{"formula": "GaAl₄P₅", "sg": "#44", "xc": "r2SCAN with spin–orbit coupling", "undoped conductivity σ divided by scattering time τ at 900 K [×10¹⁸ per Ω m s]": 0.00010}
{"formula": "FeCo₆", "sg": "#148", "xc": "r2SCAN with spin–orbit coupling", "net spin magnetization [T]": 2.16}